Calculated properties

Within r2SCAN, Zr2SeS2 in C2/c is found to have an E_hull of 38 meV per atom, a cohesive energy of 5.70 eV per atom, a DOS at the Fermi level of 0.48 per eV per atom, an unrenormalised electronic heat capacity coefficient of 5.60 mJ/(mol K²) and a mass per unit volume of 5.09 g/cm³.

Within r2SCAN, Sc3RhAl2 in P4/mmm is found to have an E_hull of 28 meV per atom, a cohesive energy of 4.79 eV per atom, a DOS at the Fermi level of 0.42 per eV per atom, an unrenormalised electronic heat capacity coefficient of 6.00 mJ/(mol K²) and a mass per unit volume of 4.40 g/cm³.